First-principles data

* monoclinic Cs4OCl2 (space group C2/m): r2SCAN+rVV10 hole mass (along b) 1.8 m_e, hole mass (along a) 14 m_e
* orthorhombic ordered SrTe0.5Se2.5 (space group P2_12_12): r2SCAN+rVV10 hole mass (along a) 0.48 m_e, hole mass (along b) 1.1 m_e, hole mass (along c) 1.9 m_e
* Tl2TeS8 (space group P-1): r2SCAN+rVV10 hole mass (at 3° from a) 0.35 m_e, hole mass (at 8° from the normal to the ac plane) 0.82 m_e, hole mass (at 9° from the normal to the ab plane) 6.5 m_e
* rhombohedral MgPt(BO3)2 (space group R-3): r2SCAN meta-GGA hole mass (in the ab plane) 2.8 m_e, hole mass (along c) 1.6 m_e